Computed values

We ran rev-vdW-DF2 on matlockite-type BaClF in P4/nmm, no. 129 and found that its conventional cell volume is 138.5 Å³ and its number of atoms in the cell is 6.
We ran PET-OMAD-S (machine-learned potential) on SiC in P6_3mc, no. 186 and found that its volume of the conventional unit cell is 331.2 Å³ and its number of formula units Z is 16.
We ran SCAN+rVV10 on KCsLiVTe4 in I-4, no. 82 and found that its volume of the unit cell is 607.9 Å³, its number of formula units Z is 2 and its volume per atom is 37.99 Å³.
When Ca2Pt2CoNiP4 in C222, no. 21 is calculated with DFT-HSE06, the volume of the conventional unit cell is 312.1 Å³ and the number of atoms in the cell is 20.